formula & symmetry & system & theory & remark & result \\
\hline
FeReF7 (iron rhenium fluoride) & C2/c & - & HSE06+D3 & - & highest magnetic moment on any atom 3.43 μ_B; μ_0M_s 0.00 T; energy change from FM to the most stable non-FM ordering -21 meV per magnetic atom \\
Ag-Ga compound AgGa & P-6m2 & - & HSE03 & - & electronic density of states near the Fermi level (within about 0.2 eV) 0.220 states/eV per atom; mean magnitude of the group velocity on the Fermi surface 12.95 10⁵ m/s \\
LiRbCN2 & P4/nmm & - & hybrid DFT (HSE06) & - & calculated bandgap 4.45 eV \\
CsTlCo2Cl8 (cesium thallium cobalt chloride) & P-1 & - & r²SCAN+U+rVV10 & - & atomic volume 29.6 Å3/atom \\
HfTi2S3 & P-62c & - & PET-OMAD-S (machine-learned potential) & - & bulk modulus 145 GPa \\
copper selenate & C2/c & - & r²SCAN + SOC & - & Cu orbital moment for magnetization along [2 0 −1] 0.028 μ_B; local orbital moment on Cu with [0.55 0 1] as the spin quantisation axis 0.042 μ_B \\
MnP-type platinum monogermanide & - & (001) biaxial strain, ε = -3% & DFT (r2SCAN) & - & lowest Γ-point phonon frequency excluding acoustic modes (imaginary reported as negative) 55.21 cm-1 \\
SrGa4ThN6 & Cm & - & DFT-PBEsol & without LO-TO splitting & ω_max(Γ) 743 cm-1 \\